Calculated properties

| formula | symmetry | system | measured | functional | result |
|---|---|---|---|---|---|
| Nb₃Ga₂ | P4/mbm, No. 127 | - | - | MACE-MPA-0 (machine-learned potential) | min. optical phonon freq. at Γ (imag. as negative) 92.71 cm-1 |
| B₂NSb | - | ultrathin sheet, +0.75% biaxial strain in its plane | - | PBEsol | min. optical phonon freq. at Γ (imag. as negative) 123.3 cm-1 |
| MgHgO₂ | R3̄m, No. 166 | at 8 GPa | - | r2SCAN | min. optical phonon freq. at Γ (imag. as negative) 125.8 cm-1 |
| BaLaZn2Si2 | P-3m1 | - | - | HSE06 | min. optical phonon freq. at Γ (imag. as negative) 73.02 cm-1 |
| TaW₂Mo | C2/m, No. 12 | - | - | SevenNet-l3i5 (machine-learned potential) | min. optical phonon freq. at Γ (imag. as negative) 108.2 cm-1 |
| InAl₃Sb₄ | P3m1, No. 156 | +3% biaxial strain in the (11-20) plane | - | LDA | min. optical phonon freq. at Γ (imag. as negative) 34.54 cm-1 |
| Nb₂IrCo₃ | R3̄m, No. 166 | on the lattice of Zr2IrCo3 | - | PET-OMat-S (machine-learned potential) | min. optical phonon freq. at Γ (imag. as negative) -63.65 cm-1 |
| zirconia (ZrO₂) | C2/m, No. 12 | on the lattice of SnO2 | unstrained ZrO2 (cubic, Fm-3m): refractive index = 2.149 (single crystal, at 683 nm, cubic phase retained at room temperature); unstrained ZrO2 (phase not stated): electronic permittivity = 4.8 (refractive index squared) | PBEsol | min. optical phonon freq. at Γ (imag. as negative) 106.1 cm-1; average high-frequency dielectric constant 4.306; zero-frequency electronic refractive index (directional average) 2.075 |
| In₂Ga₂As₃Sb | P3m1, No. 156 | - | - | GAM | min. optical phonon freq. at Γ (imag. as negative) 31.65 cm-1 |
| bismuth dioxide (BiO₂) | C2/c, No. 15 | +1% uniaxial strain along [001] | - | PBEsol | min. optical phonon freq. at Γ (imag. as negative) 51.34 cm-1; average high-frequency dielectric constant 7.378; zero-frequency electronic refractive index (directional average) 2.716 |
| RbK₂I₃ | P3̄m1, No. 164 | - | - | PBEsol | min. optical phonon freq. at Γ (imag. as negative) 40.27 cm-1; average high-frequency dielectric constant 2.927; zero-frequency electronic refractive index (directional average) 1.711; Δn (ne − no) 0.001 |
| In4P3Sb | I-42m | - | - | PBEsol | min. optical phonon freq. at Γ (imag. as negative) 53.29 cm-1; orientation-averaged phonon thermal conductivity at 300 K 15.70 W/m·K; κph(300 K) perpendicular to the c axis 16.20 W/m·K; κL,c(300 K) 14.71 W/m·K; isotopically pure lattice thermal conductivity κ_pure at 300 K, averaged over x, y and z 15.78 W/m·K |
| YTiC | P4/nmm | - | - | MACE-MPA-0 (machine-learned potential) | min. optical phonon freq. at Γ (imag. as negative) 119.7 cm-1 |
| C₁₂H₁₆NiO₂S₈ | P1̄, No. 2 | at 2 GPa | - | r2SCAN+D3(BJ) | min. optical phonon freq. at Γ (imag. as negative) 60.52 cm-1 |
| Zn₃Se₂Te | Imm2, No. 44 | - | - | r2SCAN | min. optical phonon freq. at Γ (imag. as negative) 61.13 cm-1; orientation-averaged phonon thermal conductivity at 300 K 12.02 W/m·K; isotopically pure lattice thermal conductivity κ_pure at 300 K, averaged over x, y and z 12.57 W/m·K |
| AgCd₂GaSe₄ | Pmn2₁, No. 31 | on the lattice of AgCd2GaS4 | - | PBEsol | min. optical phonon freq. at Γ (imag. as negative) -29.36 cm-1 |
| ZrTe₂S₆ | C2/m, No. 12 | -2% biaxial strain in the (001) plane | - | HSE06+D3(BJ) | min. optical phonon freq. at Γ (imag. as negative) -77.75 cm-1 |
| LiZrNO | Pmmn, No. 59 | - | - | PBEsol | min. optical phonon freq. at Γ (imag. as negative) 124.8 cm-1; average high-frequency dielectric constant 6.656; zero-frequency electronic refractive index (directional average) 2.580 |
| Pb6S5Se | P-3m1 | - | - | LDA | min. optical phonon freq. at Γ (imag. as negative) 30.26 cm-1 |
| NiAs-type niobium monosulfide | - | +3% biaxial strain in the (10-10) plane, other dimensions held | - | PBEsol | min. optical phonon freq. at Γ (imag. as negative) 124.5 cm-1 |
| L12 TiAl3 | Pm-3m | - | - | HSE03 | min. optical phonon freq. at Γ (imag. as negative) 266.4 cm-1 |
| SnSbAsO₆ | P312, No. 149 | - | - | HISS | min. optical phonon freq. at Γ (imag. as negative) 27.04 cm-1 |
| NaCl-type gallium telluride | - | -1% uniaxial strain along [111] | - | HSE06 | min. optical phonon freq. at Γ (imag. as negative) 73.41 cm-1 |
| MoPt2-type VPt₂ | - | -2.25% biaxial strain in the (010) plane | - | MEAM (force field) | min. optical phonon freq. at Γ (imag. as negative) 112.7 cm-1 |